Computed values

Q: What does r2SCAN+rVV10 give for P6_3/mmc Ti3Al(0001) deposited on R-3m As(0001)?
A: The ideal work of separation is 2.35 J/m², the shortest interatomic distance across the interface is 2.41 angstrom and the work function of Ti3Al minus that of As is -0.09 eV.

Task: estimate the the study of a defect (r2SCAN, against HSE06's band edges, with one trapped carrier's self-interaction removed) result for beryllium-site lithium in Be2AsI [I-42d].
Answer: energy of formation of the defect with the Fermi energy at the gap centre, in the growth limit that favours it 1.26 eV

Q: What does r2SCAN meta-GGA give for BaRh2Cu [R-3m]?
A: The plasma energy ħω_p is 2.73 eV, the root-mean-square Fermi velocity is 2.72 ×10⁵ m/s, the product of resistivity and mean free path is 19.0 ×10⁻¹⁶ Ω m², the minimum plasma frequency is 0.71 eV, the maximum plasma frequency is 3.31 eV and the product of bulk resistivity and mean free path (ρ0λ) along the optimal axis is 12.9 ×10⁻¹⁶ Ω m².

Q: What does r2SCAN with HSE06 band edges give for the titanium self-interstitial in In2TiO5 [Pnma] (in the growth limit that most favours this defect) (remark: further charges may be stable)?
A: The defect formation energy of the +4 charge state for EF at the valence band edge is -9.38 eV and the defect formation energy of the +3 charge state for EF at the valence band edge is -6.45 eV.